Compound	Space group	System	lab value	Functional	Remark	Result
tetragonal Pd2La2O5	P4_2/m	conduction electrons	-	r2SCAN with spin–orbit coupling	-	absolute Seebeck coefficient S(T = 300 K) at doping level N = 1e+18 cm⁻³ -538 μV/K; absolute Seebeck coefficient S(T = 300 K) at doping level N = 1e+19 cm⁻³ -341 μV/K; absolute Seebeck coefficient S(T = 300 K) at doping level N = 1e+20 cm⁻³ -161 μV/K; absolute Seebeck coefficient S(T = 300 K) at doping level N = 1e+21 cm⁻³ -59 μV/K
InGa2BAs4	Pmm2	-	-	GGA-PBEsol	-	ΔEf 0.0 eV atom⁻¹
tetragonal Ni9FeNb2	P4/mmm	-	-	r²SCAN	-	magnetic polarization J 0.40 T; spin polarisation P(EF) -14 %
triclinic Ag3CuSi2S2Se4	P1	-	-	GGA-PBEsol	-	CBM effective mass 0.13 m_e
Cs3Rb2PuF9	P-3m1	-	-	r²SCAN	-	Pu–F nearest-neighbor distance 2.16 Å; Rb–F nearest-neighbor distance 2.67 Å; Cs–F nearest-neighbor distance 2.86 Å
monoclinic NbO2	C2/m	-	NbO2 (tetragonal, I41/a): transverse speed of sound = 4.041 km/s (296 K, Hill average from single-crystal constants, ultrasonic pulse), Debye temperature = 597.1 K (298 K, from elastic constants, Hill average from single-crystal constants, ultrasonic pulse)	GGA-PBEsol	-	polycrystalline transverse sound velocity 2.994 km/s; elastic Debye temperature θD 424.3 K
monoclinic NiAsO4·H2O	C2/c	-	-	r2SCAN+U	-	Vzz at the Ni nucleus -1.67 ×10²¹ V/m²; asymmetry parameter of the electric field gradient at Ni 0.59; magnitude of the Ni quadrupole coupling constant 6.54 MHz; position of the highest-frequency peak in the nickel NQR spectrum 3.45 MHz; Vzz at the H nucleus 2.90 ×10²¹ V/m²; asymmetry parameter of the electric field gradient at H 0.08
a-(SiO2)0.8(La2O3)0.143(ZrO2)0.057	-	-	-	r2SCAN+rVV10	a learned potential made the glass	average Born effective charge of La 3.93 e; average Born effective charge of O -1.87 e; average Born effective charge of Si 3.29 e; average Born effective charge of Zr 4.60 e
YSb2	C2/m	-	-	r2SCAN+rVV10	-	unscreened free-carrier plasma energy ħω_p 4.32 eV; minimum unscreened plasma energy over polarizations 1.65 eV; energy of the lowest plasmon mode 15.29 eV; fraction of incident sunlight absorbed by an opaque specimen 45 %; VLT (10 nm film) 35 %; spectral width of the hyperbolic regime 0.38 eV
orthorhombic Ir3Nb2Ti	Cmmm	-	-	r²SCAN	-	Vzz at the Ti nucleus 0.47 ×10²¹ V/m²; asymmetry parameter of the electric field gradient at Ti 0.58; magnitude of the Ti quadrupole coupling constant 2.83 MHz; position of the highest-frequency peak in the titanium NQR spectrum 0.585 MHz
orthorhombic CdCs2GeS4	Fddd	-	-	r2SCAN+rVV10	-	average Cs Bader charge 0.84 e; average Cd Bader charge 0.84 e; average Ge Bader charge 1.41 e; average S Bader charge -0.98 e
trigonal Zn2Au2Ba3P4	P-3m1	external pressure of 6 GPa	-	r²SCAN	-	relative change in volume ΔV/V0 -7.474 %